First-principles data

C6H6N4NiS2 [P2_12_12_1] was studied in r2SCAN+rVV10, where its shortest C–H bond length equals 1.09 angstrom, its shortest C–N bond length equals 1.15 angstrom, its shortest C–S bond length equals 1.63 angstrom and its shortest Ni–N bond length equals 1.99 angstrom.
Within DFT (r2SCAN), Cu4MgTiZn2 [P4/mmm] is found to have a ⟨ε_2^inter⟩ (800–2500 nm) of 37.
The sulfur vacancy in C2N2S2Sr [C2/c] (chemical potential limit: equilibrium with host decomposition phases) was studied in r2SCAN with HSE06 band edges (remark: further charges may be stable), where its defect formation energy at the valence band maximum (q = 0) equals 1.51 eV.
Within DFT (r2SCAN), InMnO6Tl2 [P1] is found to have an E_f of -1.33 eV/atom.
AlCu2InS4 [I-4] was studied in DFT (r2SCAN), where its Cu 3d orbital occupancy per atom equals 9.8, its mean energy of the filled copper 3d states measured from the valence band edge equals -1.55 eV, its In 5s orbital occupancy per atom equals 1.0, its mean energy of the filled indium 5s states measured from the valence band edge equals -7.22 eV, its In 5p orbital occupancy per atom equals 1.5 and its Al 3p orbital occupancy per atom equals 1.6.
Within hybrid DFT (HSE06), Fe6Mn4O15 [C2/c] is found to have a maximum local magnetic moment of 3.92 Bohr magnetons, a saturation magnetization of 0.00 T and a ferromagnetic stabilization energy relative to the lowest competing magnetic order of -169 meV per magnetic atom.
The (010) surface of HfTiGe4 [Amm2] (5.6 Å film) was studied in DFT (PBEsol) (remark: doubtful: the cells may differ in a second way, such as a distortion that only some of them made, so their differences needn't come from the stated change), where its workfunction equals 4.49 eV.
BiMg14Si [P-6m2] was studied in DFT (r2SCAN), where its resistivity–mean free path product along the worst axis equals 18.9 ×10⁻¹⁶ Ω m².